Calculated properties

monoclinic Cs2Pb2STe2 (No. 12); DFT (PBEsol) (remark: doubtful); static ε_r 15.1